Calculated properties

| compound | space group | functional | result |
|---|---|---|---|
| IrPuRbO$_6$ | C2/m | r²SCAN+U | E above hull 78 meV per atom; electronic DOS g(E$_F$) 0.12 per eV per atom; Sommerfeld constant without mass enhancement 2.52 mJ/(mol K²); D$_{calc}$ 6.83 g/cm^3; density of states at the Fermi energy including spin-orbit interaction 0.12 per eV per atom |
| CrP$_2$O$_7$ | C2 | r²SCAN+U | E above hull 49 meV per atom; electronic DOS g(E$_F$) 0.07 per eV per atom; Sommerfeld constant without mass enhancement 1.6 mJ/(mol K²); D$_{calc}$ 3.46 g/cm^3 |
| Y6Cu5 | Immm | DFT (r2SCAN) | E above hull 71 meV per atom; cohesion energy 4.17 eV atom⁻¹; electronic DOS g(E$_F$) 0.68 per eV per atom; Sommerfeld constant without mass enhancement 17.6 mJ/(mol K²); D$_{calc}$ 5.75 g/cm^3 |
| Al$_8$Mn$_4$Ce | I4/mmm | DFT (r2SCAN) | E above hull 1 meV per atom; cohesion energy 3.86 eV atom⁻¹; electronic DOS g(E$_F$) 0.47 per eV per atom; Sommerfeld constant without mass enhancement 14.6 mJ/(mol K²); D$_{calc}$ 4.65 g/cm^3 |
| Ti6TaSn3 | P21/m | DFT (r2SCAN) | E above hull 69 meV per atom; cohesion energy 4.86 eV atom⁻¹; electronic DOS g(E$_F$) 0.67 per eV per atom; Sommerfeld constant without mass enhancement 15.8 mJ/(mol K²); D$_{calc}$ 7.46 g/cm^3; ΔH$_f$ (incl. SOC) -0.280 eV atom⁻¹ |
| AuCu$_6$Si | P$\bar{6}$m2 | DFT (r2SCAN) | E above hull 40 meV per atom; cohesion energy 3.96 eV atom⁻¹; electronic DOS g(E$_F$) 0.29 per eV per atom; Sommerfeld constant without mass enhancement 5.44 mJ/(mol K²); D$_{calc}$ 10.15 g/cm^3; ΔH$_f$ (incl. SOC) -0.034 eV atom⁻¹ |
| Ga$_3$Ti$_2$Zr$_4$C$_3$ | C2/c | DFT (r2SCAN) | E above hull 38 meV per atom; cohesion energy 6.12 eV atom⁻¹; electronic DOS g(E$_F$) 0.42 per eV per atom; Sommerfeld constant without mass enhancement 11.9 mJ/(mol K²); D$_{calc}$ 6.22 g/cm^3 |
| Ga$_2$Ni$_4$HfSc | P$\bar{6}$m2 | DFT (r2SCAN) | E above hull 10 meV per atom; cohesion energy 4.92 eV atom⁻¹; electronic DOS g(E$_F$) 0.65 per eV per atom; Sommerfeld constant without mass enhancement 12.16 mJ/(mol K²); D$_{calc}$ 8.74 g/cm^3; ΔH$_f$ (incl. SOC) -0.590 eV atom⁻¹ |
| NiCa$_2$Ge$_3$ | Pmm2 | DFT (r2SCAN) | E above hull 43 meV per atom; cohesion energy 4.00 eV atom⁻¹; electronic DOS g(E$_F$) 0.38 per eV per atom; Sommerfeld constant without mass enhancement 5.34 mJ/(mol K²); D$_{calc}$ 4.65 g/cm^3 |
| Ca2ZnAl | Fm-3m | DFT (r2SCAN) | E above hull 64 meV per atom; cohesion energy 2.53 eV atom⁻¹; electronic DOS g(E$_F$) 0.53 per eV per atom; Sommerfeld constant without mass enhancement 5.04 mJ/(mol K²); D$_{calc}$ 2.84 g/cm^3 |
| Hf2TiNiRh2Al3 | Amm2 | DFT (r2SCAN) | E above hull 31 meV per atom; cohesion energy 5.66 eV atom⁻¹; electronic DOS g(E$_F$) 0.37 per eV per atom; Sommerfeld constant without mass enhancement 7.92 mJ/(mol K²); D$_{calc}$ 8.77 g/cm^3; ΔH$_f$ (incl. SOC) -0.800 eV atom⁻¹ |
| Ir$_3$WTi$_4$ | I4/mmm | DFT (r2SCAN) | E above hull 0.0 meV per atom; cohesion energy 6.81 eV atom⁻¹; electronic DOS g(E$_F$) 0.49 per eV per atom; Sommerfeld constant without mass enhancement 9.28 mJ/(mol K²); D$_{calc}$ 13.18 g/cm^3; ΔH$_f$ (incl. SOC) -0.790 eV atom⁻¹ |
| InPtCoSc | F$\bar{4}$3m | DFT (r2SCAN) | E above hull 66 meV per atom; cohesion energy 4.91 eV atom⁻¹; electronic DOS g(E$_F$) 0.27 per eV per atom; Sommerfeld constant without mass enhancement 2.52 mJ/(mol K²); D$_{calc}$ 10.36 g/cm^3; ΔH$_f$ (incl. SOC) -0.694 eV atom⁻¹ |
| Pd$_7$Ba$_2$ | R$\bar{3}$m | DFT (r2SCAN) | E above hull 0.0 meV per atom; cohesion energy 4.11 eV atom⁻¹; electronic DOS g(E$_F$) 0.73 per eV per atom; Sommerfeld constant without mass enhancement 15.39 mJ/(mol K²); D$_{calc}$ 9.38 g/cm^3 |
| CuRhV$_6$ | Pm$\bar{3}$ | DFT (r2SCAN) | E above hull 34 meV per atom; cohesion energy 4.84 eV atom⁻¹; electronic DOS g(E$_F$) 0.87 per eV per atom; Sommerfeld constant without mass enhancement 16.40 mJ/(mol K²); D$_{calc}$ 7.50 g/cm^3 |
| Ga$_3$CuNi$_4$Y$_2$ | P$\bar{4}$m2 | DFT (r2SCAN) | E above hull 43 meV per atom; cohesion energy 4.43 eV atom⁻¹; electronic DOS g(E$_F$) 0.59 per eV per atom; Sommerfeld constant without mass enhancement 13.8 mJ/(mol K²); D$_{calc}$ 7.27 g/cm^3 |
| ordered PdIn$_{0.75}$Ga$_{0.25}$ | P4/mmm | DFT (r2SCAN) | E above hull 37 meV per atom; cohesion energy 3.86 eV atom⁻¹; electronic DOS g(E$_F$) 0.34 per eV per atom; Sommerfeld constant without mass enhancement 1.62 mJ/(mol K²); D$_{calc}$ 10.43 g/cm^3 |
| YCoRh | Imma | DFT (r2SCAN) | E above hull 93 meV per atom; cohesion energy 5.25 eV atom⁻¹; electronic DOS g(E$_F$) 0.52 per eV per atom; Sommerfeld constant without mass enhancement 3.66 mJ/(mol K²); D$_{calc}$ 8.26 g/cm^3 |
| Ca4PuSe5 | I4/mmm | r²SCAN+rVV10 | E above hull 18 meV per atom; cohesion energy 4.84 eV atom⁻¹; electronic DOS g(E$_F$) 0.16 per eV per atom; Sommerfeld constant without mass enhancement 3.8 mJ/(mol K²); D$_{calc}$ 5.14 g/cm^3; ΔH$_f$ (incl. SOC) -2.209 eV atom⁻¹ |
| AlGa$_4$Mg | P6/mmm | DFT (r2SCAN) | E above hull 118 meV per atom; cohesion energy 2.74 eV atom⁻¹; electronic DOS g(E$_F$) 0.33 per eV per atom; Sommerfeld constant without mass enhancement 4.68 mJ/(mol K²); D$_{calc}$ 5.20 g/cm^3 |
| AlPd$_2$Sr$_2$ | C2/c | DFT (r2SCAN) | E above hull 0.0 meV per atom; cohesion energy 3.77 eV atom⁻¹; electronic DOS g(E$_F$) 0.24 per eV per atom; Sommerfeld constant without mass enhancement 2.85 mJ/(mol K²); D$_{calc}$ 5.65 g/cm^3 |
| Rb2Ta3MoO12 | R-3m | DFT (r2SCAN) | E above hull 74 meV per atom; cohesion energy 6.25 eV atom⁻¹; electronic DOS g(E$_F$) 0.39 per eV per atom; Sommerfeld constant without mass enhancement 16.7 mJ/(mol K²); D$_{calc}$ 5.88 g/cm^3; ΔH$_f$ (incl. SOC) -2.632 eV atom⁻¹ |
| orthorhombic (O2)RuF5 | No. 71 | r²SCAN+rVV10 | E above hull 67 meV per atom; cohesion energy 3.51 eV atom⁻¹; electronic DOS g(E$_F$) 0.34 per eV per atom; Sommerfeld constant without mass enhancement 6.48 mJ/(mol K²); D$_{calc}$ 3.17 g/cm^3 |
| PtRu$_2$Ni | Pmm2 | DFT (r2SCAN) | E above hull 90 meV per atom; cohesion energy 5.71 eV atom⁻¹; electronic DOS g(E$_F$) 0.90 per eV per atom; Sommerfeld constant without mass enhancement 8.48 mJ/(mol K²); D$_{calc}$ 14.26 g/cm^3; ΔH$_f$ (incl. SOC) 0.025 eV atom⁻¹ |